First-principles data

r2SCAN meta-GGA gives CaPt3Ga2 (P6/mmm, #191) a width of the photon-energy range with hyperbolic dispersion of 0.00 eV and an average interband contribution to Im(ε) in the 800–2500 nm range of 36.
r2SCAN+rVV10 gives amorphous AlLaOx (Al:La = 89:11) (remark: a learned potential made the glass) a density d of 3.68 g/cm3.
r2SCAN+U gives nickel tungstate (C2/m, #12) a stiffness coefficient c46 of 11.2 GPa.
r2SCAN+U predicts that RaNi2F6 (P-31m) has a DOS effective mass m_d* of the conduction band of 26 m0, an effective density of states at the conduction band edge at room temperature of 3.3e+21 cm^-3, an energy separation to the next conduction band of the same spin of 0.00 eV, a hole effective mass m_p* of 11 m0, a density-of-states mass m_d* for holes of 12 m0 and a VB effective density of states at room temperature of 1e+21 cm^-3.